Calculated properties

crystal, space group, method, result
Th2Ru2In, Cmmm, GGA-PBEsol, cell volume V 229.1 Å³; number of atoms in the cell 10
Hf3GeO8, #121, r²SCAN, cell volume V 259.4 Å³; number of atoms in the cell 24
InGaTeS5, #1, GGA-PBEsol, cell volume V 209.3 Å³; number of atoms in the cell 8; volume per atom 26.17 Å³
CsY4Ni3C9, #31, r²SCAN, cell volume V 509.0 Å³; number of atoms in the cell 34
Pt, Fm-3m, PET-MAD-S 1.6 (machine-learned potential), cell volume V (4 atoms) 61.66 Å³; volume per atom 15.42 Å³
K8Al2O7, #205, r²SCAN, cell volume V (Z = 4) 1198 Å³; volume per atom 17.62 Å³
alpha-TeO2, P41212, HSE06, cell volume V 182.0 Å³; number of atoms in the cell 12
TiNbC, #156, r²SCAN, cell volume V 40.80 Å³; number of atoms in the cell 3